First-principles data

Hf₅Cr (P4/mmm) / r²SCAN / unit cell volume 124.8 Å³ / number of atoms in the cell 6 / volume per atom 20.80 Å³
fluorite TiO2 (Fm-3m) / SevenNet-0+D3(BJ) (machine-learned potential) / unit cell volume (12 atoms) 110.2 Å³ / volume per atom 9.182 Å³
Hf2Si2PI (P4mm) / PBE / unit cell volume (Z = 1) 120.2 Å³
Mg₂Sc₂Au₂AgZn (P-4m2) / PET-MAD-S 1.6 (machine-learned potential) / unit cell volume 147.8 Å³ / number of formula units Z 1 / volume per atom 18.47 Å³
CsAu₃S₂ (P-3m1) / PBEsol / unit cell volume (6 atoms) 171.9 Å³
LaRhGa₄Si₂ (P4/mmm) / PET-MAD-S 1.6 (machine-learned potential) / unit cell volume (8 atoms) 144.1 Å³ / volume per atom 18.02 Å³
BaSb (P-6m2) / LDA / unit cell volume 161.1 Å³ / number of atoms in the cell 4
Li2TaNbO6 (R-3) / PBE / unit cell volume (hexagonal axes) 325.4 Å³ / number of formula units Z 3 / volume per atom 10.85 Å³
Nb₃SbS₆ (R-3m) / r2SCAN+rVV10 / unit cell volume (hexagonal axes, Z = 3) 586.8 Å³ / volume per atom 19.56 Å³
Eu₃AsN (Pm-3m) / r²SCAN / unit cell volume (5 atoms) 118.9 Å³
NaZr₂BiTe₂ (R-3m) / HSE06 / unit cell volume (hexagonal axes, Z = 3) 500.0 Å³
TbFe₄As₃ (C2/m) / r²SCAN / unit cell volume 272.2 Å³ / number of atoms in the cell 16 / volume per atom 17.01 Å³
Pb₄GeSe₅ (I4) / r²SCAN / unit cell volume (20 atoms) 569.0 Å³
CuSi2BS6 (I-42d) / r2SCAN+rVV10 / unit cell volume 715.6 Å³ / number of atoms in the cell 40 / volume per atom 17.89 Å³
Tl₂CdSnTe₄ (I-42m) / r2SCAN+rVV10 / unit cell volume (16 atoms) 522.6 Å³
Al₅N₄As (I-4m2) / N12 / unit cell volume 237.2 Å³ / number of formula units Z 2